crystal & symmetry & theory & convex hull distance ΔE_hull [meV per atom] & cohesive energy of the solid [eV/atom] & volumetric mass density [g cm⁻³] & DFT+SOC formation energy [eV/atom] \\
\hline
Sr3US7 & Imm2 & r2SCAN+rVV10 & 12 & 4.89 & 4.41 & -1.845 \\